Calculated properties

Task: estimate the r2SCAN+U result for PuZnKBr<sub>6</sub> [P-31c].
Answer: occupied Pu 5f band center relative to the valence band maximum -0.61 eV, Br 4p orbital occupancy per atom 5.5 and occupied Br 4p band center relative to the valence band maximum -2.04 eV

Q: What does r2SCAN+rVV10 give for Cd<sub>5</sub>PbCl<sub>12</sub> [C2/m]?
A: The occupied Cl 3p band center relative to the valence band maximum is -1.99 eV.

Q: What does r2SCAN+rVV10 give for PaCuCsTe<sub>3</sub> [Cmcm]?
A: The occupied Pa 5f band center relative to the valence band maximum is -0.73 eV, the Te 5s orbital occupancy per atom is 1.7, the occupied Te 5s band center relative to the valence band maximum is -11.24 eV, the Te 5p orbital occupancy per atom is 4.6 and the occupied Te 5p band center relative to the valence band maximum is -2.76 eV.

Q: What does r2SCAN+rVV10 give for ThAu<sub>2</sub>Na<sub>2</sub>Te<sub>4</sub> [C2/m]?
A: The occupied Te 5s band center relative to the valence band maximum is -11.52 eV, the Te 5p orbital occupancy per atom is 4.6 and the occupied Te 5p band center relative to the valence band maximum is -2.96 eV.

Q: What does r2SCAN+rVV10 give for C16H15Br3S2 [P-1]?
A: The occupied Br 4p band center relative to the valence band maximum is -3.49 eV.

Task: estimate the r2SCAN+rVV10 result for Gd<sub>2</sub>BaTe<sub>4</sub> [Pnma].
Answer: occupied Te 5s band center relative to the valence band maximum -10.27 eV, Te 5p orbital occupancy per atom 4.8 and occupied Te 5p band center relative to the valence band maximum -1.87 eV

Task: estimate the r2SCAN+rVV10 result for Rb3Tl4InI8 [R-3m].
Answer: occupied In 5s band center relative to the valence band maximum -2.95 eV, In 5p orbital occupancy per atom 0.9, I 5p orbital occupancy per atom 5.4 and occupied I 5p band center relative to the valence band maximum -1.90 eV

Q: What does r2SCAN+rVV10 give for GaBe<sub>2</sub>CuTe<sub>4</sub> [I-42m]?
A: The occupied Te 5s band center relative to the valence band maximum is -11.74 eV, the Te 5p orbital occupancy per atom is 4.3 and the occupied Te 5p band center relative to the valence band maximum is -3.30 eV.

Task: estimate the r2SCAN+rVV10 result for NpMnKSe<sub>3</sub> [P2<sub>1</sub>/m].
Answer: occupied Np 5f band center relative to the valence band maximum -0.87 eV, Se 4p orbital occupancy per atom 4.8 and occupied Se 4p band center relative to the valence band maximum -3.20 eV

Task: estimate the r2SCAN+rVV10 result for Ba<sub>4</sub>Ge<sub>3</sub>S<sub>9</sub>Cl<sub>2</sub> [P6<sub>3</sub>].
Answer: occupied S 3p band center relative to the valence band maximum -1.46 eV, Cl 3p orbital occupancy per atom 5.8 and occupied Cl 3p band center relative to the valence band maximum -2.34 eV

Task: estimate the r2SCAN+rVV10 result for RbCeGeS4 [P21/m].
Answer: occupied Ge 4s band center relative to the valence band maximum -11.04 eV, Ge 4p orbital occupancy per atom 2.2, S 3p orbital occupancy per atom 4.7 and occupied S 3p band center relative to the valence band maximum -3.08 eV

Q: What does r2SCAN+rVV10 give for Ga<sub>2</sub>Rb<sub>2</sub>Sb<sub>2</sub>Se [C2/m]?
A: The occupied Sb 5s band center relative to the valence band maximum is -8.66 eV, the Sb 5p orbital occupancy per atom is 3.7, the occupied Sb 5p band center relative to the valence band maximum is -1.96 eV, the Se 4p orbital occupancy per atom is 4.9 and the occupied Se 4p band center relative to the valence band maximum is -2.26 eV.

Q: What does r2SCAN+U+rVV10 give for VGa<sub>2</sub>I<sub>8</sub> [C2/m]?
A: The occupied I 5p band center relative to the valence band maximum is -2.00 eV.

Q: What does r2SCAN+rVV10 give for AcNa<sub>2</sub>KBr<sub>6</sub> [R3]?
A: The occupied Br 4p band center relative to the valence band maximum is -0.78 eV.

Q: What does r2SCAN+U give for NpCs<sub>2</sub>Br<sub>6</sub> [Fm-3m]?
A: The occupied Br 4p band center relative to the valence band maximum is -1.15 eV.

Q: What does r2SCAN+rVV10 give for Ga<sub>2</sub>TlRbCl<sub>8</sub> [R-3]?
A: The occupied Ga 4s band center relative to the valence band maximum is -7.59 eV, the Ga 4p orbital occupancy per atom is 1.5, the Cl 3p orbital occupancy per atom is 5.4 and the occupied Cl 3p band center relative to the valence band maximum is -1.33 eV.

Task: estimate the r2SCAN+rVV10 result for NpY<sub>3</sub>Tl<sub>4</sub>Te<sub>8</sub> [R-3m].
Answer: occupied Np 5f band center relative to the valence band maximum -0.95 eV, Te 5s orbital occupancy per atom 1.7, occupied Te 5s band center relative to the valence band maximum -11.09 eV, Te 5p orbital occupancy per atom 4.5 and occupied Te 5p band center relative to the valence band maximum -2.59 eV

Task: estimate the r2SCAN+rVV10 result for YEr<sub>2</sub>Tl<sub>3</sub>Se<sub>6</sub> [C2/m].
Answer: occupied Se 4p band center relative to the valence band maximum -2.76 eV

Q: What does r2SCAN+rVV10 give for UCsS<sub>3</sub> [P6<sub>3</sub>/mmc]?
A: The occupied S 3p band center relative to the valence band maximum is -1.91 eV.

Q: What does r2SCAN+rVV10 give for Pu<sub>2</sub>AgRbS<sub>4</sub> [Cmcm]?
A: The occupied Pu 5f band center relative to the valence band maximum is -1.18 eV, the S 3p orbital occupancy per atom is 4.7 and the occupied S 3p band center relative to the valence band maximum is -3.43 eV.

Task: estimate the r2SCAN+rVV10 result for Zn<sub>3</sub>YSb<sub>3</sub> [P6<sub>3</sub>/mmc].
Answer: occupied Sb 5p band center relative to the valence band maximum -3.09 eV

Task: estimate the r2SCAN+U result for PuK<sub>2</sub>Br<sub>6</sub> [C2/m].
Answer: occupied Br 4p band center relative to the valence band maximum -1.16 eV

Task: estimate the r2SCAN+rVV10 result for PTeSe<sub>3</sub> [P2<sub>1</sub>/c].
Answer: occupied Se 4p band center relative to the valence band maximum -3.00 eV

Q: What does r2SCAN+rVV10 give for PaS2I [Pmmn]?
A: The occupied I 5p band center relative to the valence band maximum is -1.41 eV.